Calculated properties

compound; symmetry; method; Re(ε) at 633 nm; imaginary part of the relative permittivity at 633 nm
PdNiTe3; Cmc21, no. 36; r2SCAN meta-GGA; -9.5; 19
IrPdSe4; P2/m, no. 10; r2SCAN+rVV10; -0.84; 23
CrTi2Ge2; P4/mbm, no. 127; r2SCAN meta-GGA; 11; 24
Y2In2AlSn3; Pmmm; r2SCAN meta-GGA; -16; 24
Hf6C3O2N; C2/m, no. 12; r2SCAN meta-GGA; -8.4; 10
AlZnPtNi; P4mm, no. 99; r2SCAN meta-GGA; -4.8; 11
ZnNbHf2; P4/mmm, no. 123; r2SCAN meta-GGA; 1.7; 16
Pd8Sr2P; Amm2, no. 38; r2SCAN meta-GGA; -3.6; 20
RhZnAl3; P21/c; r2SCAN meta-GGA; 19; 26
ZnIr3Y2Si4; P-4m2, no. 115; r2SCAN meta-GGA; -6.4; 14
ZrPd2Bi; P4/mmm; r2SCAN meta-GGA; 2.7; 19
AlAu4Ba2Ge3; P-4m2, no. 115; r2SCAN meta-GGA; -1.3; 15
YRhCu; Cmcm; r2SCAN meta-GGA; 1.1; 18
Sn5Ba; Immm, no. 71; r2SCAN meta-GGA; -16; 21
Ru5Nb2TaB2; P4/mbm, no. 127; r2SCAN meta-GGA; 27; 29
Ta3Hf3N; Fd-3m, no. 227; r2SCAN meta-GGA; 2.0; 20